At the r2SCAN+rVV10 shifted to the HSE06 gap level, Sc2SmRb3Te6 (space group C2/m) shows a n(589 nm, E ⊥ ab) of 2.65, a refractive index along the b axis at 589 nm of 3.08 and a refractive index at 589 nm for light polarized along a of 3.08.
According to r2SCAN+U shifted to the HSE06 gap, V3CrZn2O8 (space group R-3) has an index of refraction at 589 nm for light polarized perpendicular to the c-axis of 2.27 and a refractive index n in the crystallographic c direction at λ = 589 nm of 2.13.